| formula | symmetry | functional | mean electron mass [m_e] |
|---|---|---|---|
| SnRbCsF6 | P3m1 | PBE | 0.66 |
| ordered Ga0.25Al0.75Sb | P3m1 | PBE | 0.05 |